Calculated properties

formula; symmetry; case; method; remark; result; observed
NbAu4; I4/mmm; -; DFT (r2SCAN); -; "Nb-site Vzz 3.67 ×10²¹ V/m²; Nb quadrupolar asymmetry parameter ηQ 0.00; Nb NQCC (absolute value) 28.4 MHz; highest Nb NQR frequency 4.73 MHz"; -
NiGeO3; R3c; -; hybrid DFT (HSE06); not the ground state; lowest optical-branch frequency at the BZ center (negative for an imaginary mode) 200.1 cm⁻¹; -
wurtzite cadmium sulphide; -; uniaxially strained by +2% along [11-20]; vdW-DF-C09; -; "E(ε) − E(0) 1.254 meV atom⁻¹; uniaxial stress σ (positive in tension) 0.805 GPa"; -
Mn2VO4; I41/amd; -; r2SCAN+U; -; crystallographic density Dx 4.72 g/cm3; -
Rb2TlF3; C2/m; -; r2SCAN shifted to the HSE06 gap; -; "optical absorption edge at 1 μm⁻¹ (direct transitions only) 5.44 eV; theoretical energy difference ΔE (absorption onset minus band gap) 0.28 eV; optical absorption edge at 10 μm⁻¹ (direct transitions only) 5.54 eV; direct-transition absorption coefficient α(589 nm) 0.00 per μm; ideal solar conversion efficiency of a 0.5 micron thick PV cell without phonon-assisted absorption 0.0 %"; -
Ca4H6O; P42/nmc; -; DFT (r2SCAN); -; "basal-plane hole effective mass 5.5 m₀; mh* along c 2.2 m₀"; -
SrMg3TiN4; Cm; at 600 K; DFT (r2SCAN); -; "50% thermal conductivity accumulation frequency 97 cm⁻¹; 90% thermal conductivity accumulation frequency 356 cm⁻¹"; -
AgHg2GaS4; I-42m; silicon-for-gallium substitution, in the growth regime where the defect forms most readily; r2SCAN with HSE06 band edges; -; defect formation energy E^f for a mid-gap Fermi level -0.37 eV; -
MoN(11-20)/BiGaO3(010) stack; -; -; r2SCAN+rVV10; this method failed a lab check: work of separation; ideal work of separation (W_sep) 1.33 J m-2; -
NaTc2Br8; P-1; -; r2SCAN+rVV10; -; electron effective mass m* 5.90 m₀; -
CsLiGaI3; P21/m; -; r2SCAN+rVV10; -; barycentre of the filled part of the I 5p band referenced to the valence band edge Ev -1.95 eV; -
Cu7Cd; Fm-3m; -; hybrid DFT (HSE06); doubtful: it includes the strain energy of another functional's geometry; formation energy from the elements 0.0 eV atom⁻¹; -
CaMgAu2; R-3m; -; DFT (r2SCAN); -; "reflectance dip wavelength 620 nm; reflectivity at the dip wavelength 65 %"; -
TaCo4Cu; F-43m; -; DFT (PBEsol); -; "optical reflectance for 589 nm light 59.61 %; n(589 nm) 3.048; extinction coefficient at 589 nm 3.715; n(193 nm) 1.044; extinction coefficient at 193 nm 2.466"; -
Fe2P2O7·2H2O; P21/c; -; hybrid DFT (HSE06); -; largest sphere-integrated Fe moment magnitude 3.48 μB; -
LaAs5; P21/m; -; DFT (r2SCAN); -; "crystallographic density Dx 5.69 g/cm3; cohesive energy (E_coh) 3.63 eV atom⁻¹"; -
ZnBeSeTe; P3m1; -; DFT (LDA); -; theoretical direct band gap 0.979 eV; -
Y2Sn2O5S2; I4/mmm; -; G0W0@r2SCAN; -; "onset energy of fast electron-initiated impact ionization (G0W0) 8.8 eV; theoretical Eg (G0W0, as used in the ionization rates) 2.57 eV; onset of fast hole impact ionization (II) in one-shot GW 7.2 eV; hot-electron lifetime 15 eV above the conduction band edge (G0W0) 1.05 fs"; -
MoSSe monolayer (S side down)/Cu(100); -; -; r2SCAN+rVV10; -; "work per unit area to rigidly separate the interface 1.127 J m-2; interfacial separation d_int 2.232 Å; work function Φ of the contact 4.677 eV; vacuum level (VL) shift due to the added sheet -0.519 eV"; -
Mg9Si5; R-3c; -; r2SCAN shifted to the HSE06 gap; -; "theoretical energy difference ΔE (absorption onset minus band gap) 0.57 eV; optical absorption edge at 10 μm⁻¹ (direct transitions only) 1.27 eV; direct-transition absorption coefficient α(589 nm) 58 per μm; ideal solar conversion efficiency of a 0.5 micron thick PV cell without phonon-assisted absorption 9.2 %"; -
interface between a-Sr0.7Ga0.3O1.15 and GaN; -; -; r2SCAN with hybrid band edges; "a learned potential made the glass; this method failed a lab check: barrier for electrons"; barrier height for electrons going from the semiconductor to the insulator 1.548 eV; -
SrGa2SiO6; C2/c; -; r2SCAN shifted to the HSE06 gap; -; "long-wavelength refractive index 1.68; high-frequency dielectric constant ε∞ 2.82; n(589 nm) 1.70; optical birefringence (λ → ∞) 0.075; optical birefringence at 589 nm 0.078; V-number 52"; -
BaPtGe3; I4mm; -; PBEsol + SOC; -; "resistivity ρa at T = 300 K 19 μΩ·cm; electrical resistivity along the c axis at 300 K 27 μΩ·cm"; -
full-Heusler Co2FeAl; -; uniaxially strained by -1.5% along [111]; DFT (PBEsol); -; magnetization M 1.2 μ_B/atom; unstrained Co2FeAl (Heusler, Fm-3m): saturation moment per atom 1.3 μB
Rb2Sn2O3; R-3m; -; PBE0@PBE; -; theoretical energy gap 2.3 eV; -
K5BaNbAs4; Cc; -; the study of doping limits (r2SCAN, against HSE06's band edges); -; E_CBM − E_pin for n-type doping 0.27 eV; -
VPd2; Immm; neutral Pd vacancy, Pd-rich; DFT (r2SCAN); -; "energy of formation with atoms fixed at their unrelaxed positions 2.17 eV; change in net magnetic moment 0.2 μB"; -
Bi6SnSe10; R-3m; -; hybrid DFT (HSE06); -; theoretical energy gap 0.7 eV; -
LuNbO4; P2/c; O vacancy, site 4g at 0.26 0.44 0.98; DD-RSH-CAM; further charges may be stable; "(+2/+1) thermodynamic transition level above the valence band edge 4.23 eV; (+2/+1) thermodynamic transition level below the conduction band edge 1.79 eV; (+1/0) thermodynamic transition level above the valence band edge 4.43 eV; (+1/0) thermodynamic transition level below the conduction band edge 1.59 eV"; -
InGa5P3Sb3; P3m1; -; r2SCAN+rVV10; doubtful: it includes the strain energy of another functional's geometry; formation energy from the elements -0.2 eV atom⁻¹; -
V2AlC(0001)/InF3(0001) stack; -; -; r2SCAN+rVV10; this method failed a lab check: work of separation; ideal work of separation (W_sep) 2.44 J m-2; -
La2RhAu; R-3m; -; DFT (r2SCAN); -; "La-site Vzz -1.34 ×10²¹ V/m²; La quadrupolar asymmetry parameter ηQ 0.00; La NQCC (absolute value) 6.70 MHz; highest La NQR frequency 1.44 MHz; Rh-site Vzz -2.00 ×10²¹ V/m²; Rh quadrupolar asymmetry parameter ηQ 0.00"; -